First-principles data

| crystal | symmetry | functional | remark | result |
|---|---|---|---|---|
| CrIrPd₆ | P4/mmm, no. 123 | DFT (PBEsol) | doubtful | volume of the unit cell (Z = 1) 114.4 Å³ |
| V5Mn4Cu | P4/mmm | r2SCAN meta-GGA | - | unit cell volume 132.1 Å³; number of atoms in the cell 10 |
| ZnFe₂CrO₆ | R3, no. 146 | r²SCAN+U | - | unit-cell volume (hexagonal axes, 30 atoms) 300.0 Å³ |
| β-brass (CuZn) | Pm3̄m, no. 221 | PBE+D3 | - | unit cell volume 24.66 Å³; number of formula units Z 1 |
| Y₂Ga₂Se | C2/m, no. 12 | r2SCAN meta-GGA | - | unit cell volume 223.2 Å³; number of atoms in the cell 10 |
| ordered AlAs₀.₂Sb₀.₈ | Imm2, no. 44 | DFT (PBE) | - | cell volume (20 atoms) 576.2 Å³ |
| CaZnPb | P63/mmc | r2SCAN meta-GGA | - | unit-cell volume 156.9 Å³; number of atoms in the cell 6 |
| TiSb2 | I4/mcm | r2SCAN meta-GGA | - | unit-cell volume 260.2 Å³; number of atoms in the cell 12 |
| half-Heusler lithium zinc nitride | - | DFT (PBEsol) | - | cell volume V (12 atoms) 114.0 Å³; volume per atom 9.498 Å³ |
| NiAl₂GeO₆ | R3, no. 146 | PBE0 | - | unit cell volume (hexagonal axes) 269.4 Å³; number of formula units Z 3; volume per atom 8.980 Å³ |
| Sr₂NbO₃N | Cmcm, no. 63 | r²SCAN+rVV10 | - | unit cell volume 410.5 Å³; number of atoms in the cell 28 |
| Na₂La₂PtO₆ | C2, no. 5 | r2SCAN meta-GGA | - | volume of the unit cell (Z = 4) 594.0 Å³; volume per atom 13.50 Å³ |